| crystal | symmetry | system | method | remark | result |
|---|---|---|---|---|---|
| TaNbVW | F-43m | - | DFT (r2SCAN) | - | mean Bader basin volume (Ta) 17.0 Å³; mean Bader basin volume (Nb) 15.5 Å³; mean Bader basin volume (V) 12.2 Å³; mean Bader basin volume (W) 21.6 Å³ |
| BaLa2TiN4 | Cmcm | holes | r2SCAN + spin-orbit coupling | The undoped crystal's own electrons and holes change the coefficient by 10 μV/K or more up to 10¹⁸ per cm³ at 900 K, and the second set's often at heavier doping and lower temperature too. Those values hang on the gap, and on giving electrons and holes the same relaxation time. r2SCAN usually makes a gap too narrow. HSE06 gives these bands a gap of 1.95 eV | highest power factor over relaxation time (300 K) 11 ×10¹⁰ W/(m K² s); highest power factor over relaxation time (600 K) 19 ×10¹⁰ W/(m K² s); highest power factor over relaxation time (900 K) 25 ×10¹⁰ W/(m K² s) |